Computed values

Calculations on tetragonal GdTm(PO4)2 in I-4m2 with r²SCAN yield an absolute energy difference between the majority- and minority-spin VBMs of 0.01 eV.